Computed values

DFT (r2SCAN) gives YReO4 (Cmcm) an E_f of -2.60 eV atom⁻¹. DFT (r2SCAN) gives the rhodium arsenide RhAs₄ (P2₁/c) an occupation n_4d per Rh atom of 8.2, a band center ε_4d − EF of occupied Rh states of -3.10 eV, an occupation n_4s per As atom of 1.7, a band center ε_4s − EF of occupied As states of -11.48 eV, an occupation n_4p per As atom of 3.3 and a band center ε_4p − EF of occupied As states of -4.19 eV.